Calculated properties

| Crystal | Method | Result |
|---|---|---|
| Al0.5Ga0.5N/In0.25Al0.75N on GaN(0001) | HSE06 with spin–orbit coupling | calculated E$_g$(Al$_{0.5}$Ga$_{0.5}$N) 4.121 eV; calculated E$_g$(In$_{0.25}$Al$_{0.75}$N) 3.569 eV |
| In$_{0.25}$Al$_{0.75}$N/Al$_{0.3125}$Ga$_{0.6875}$N interface, pseudomorphic on GaN(10−10) | HSE06 with spin–orbit coupling | calculated E$_g$(In$_{0.25}$Al$_{0.75}$N) 3.597 eV; calculated E$_g$(Al$_{0.3125}$Ga$_{0.6875}$N) 3.695 eV |